First-principles data

Formula; Space group; Method; Remark; Result
tetragonal Gd2Au4O9 (gadolinium gold oxide); P42/mnm, no. 136; r²SCAN; the magnetic order is undecided; magnetic moment 0.00 μB/formula unit
rorisite (CaClF); P4/nmm; GGA-PBE; -; total moment μ_tot 0.00 μB per formula unit
orthorhombic intermetallic TiMoAl2; Immm, no. 71; r²SCAN; -; magnetic moment 0.00 μB per formula unit
hexagonal intermetallic ErRuSn; P-62m, no. 189; GGA-PBE; 4f moments left out; magnetic moment per formula unit 0.00 μB
monoclinic Sr5CaO6 (strontium calcium oxide); C2/m, no. 12; HSE; -; total magnetic moment per formula unit 0.00 μB
hexagonal intermetallic YCo; P63/mmc, no. 194; r²SCAN; other calculations of this phase find no net moment; magnetic moment 0.52 μB/formula unit
cubic intermetallic NpPd7; Fm-3m, no. 225; GGA-PBEsol; -; total magnetic moment per formula unit 2.76 μB
monoclinic Mn5Se8 (manganese selenide); C2/m, no. 12; RPBE; another spin order may be lower; total spin moment 2.42 μB/formula unit
tetragonal intermetallic Sc4NbCo5; P4/mmm, no. 123; HSE; other calculations of this phase find no net moment; magnetic moment per formula unit 2.56 μB
orthorhombic Ba3TiTe5 (barium titanium telluride); Imm2, no. 44; r2SCAN+rVV10; -; net magnetisation per formula unit 0.50 μB
monoclinic Na2SnO3 (disodium tin trioxide); C2/m, no. 12; r²SCAN; -; total moment μ_tot 0.00 μB per formula unit
Ti8Ta5N15; P-1; r²SCAN; -; magnetic moment 0.00 μB/formula unit
orthorhombic Ge5Si; Cmc21, no. 36; r²SCAN; -; total magnetic moment per formula unit 0.00 μB
hexagonal intermetallic NdRhSn; P-62m, no. 189; r²SCAN; 4f moments left out; net moment 0.00 μB/formula unit
Ta3Zr2CrN6; P3m1; GGA-PBE; another spin order may be lower; magnetic moment 2.43 μB/formula unit
Li2Y2PaS6; C2/m; r²SCAN; -; magnetic moment per formula unit 1.00 μB
Mn2CoAuP2; Pmn21; revPBE; another spin order may be lower; net magnetisation per formula unit 7.37 μB
orthorhombic Zr3ZnS (zirconium zinc sulfide); Cmcm, no. 63; r²SCAN; -; magnetic moment 0.00 μB/formula unit
Sm3NiAl3Si2; P-62m; r²SCAN; 4f moments left out; net moment 0.00 μB/formula unit
tetragonal Eu2BiO2 (europium bismuth oxide); I4/mmm, no. 139; r²SCAN; -; total spin moment 12.55 μB per formula unit
tetragonal intermetallic ScTi2Rh2; I4/mmm, no. 139; r²SCAN; -; total magnetic moment per formula unit 0.00 μB
YBiI6; P-31m; r²SCAN; -; net magnetic moment 0.00 μB per formula unit
monoclinic IrK2Cl2Br4; C2/m, no. 12; GGA-PBEsol; other calculations of this phase find no net moment; net magnetic moment 0.89 μB per formula unit
Ca12Mg5AuIr6O36; P-1; r²SCAN; the magnetic order is undecided; net magnetic moment 3.0 μB per formula unit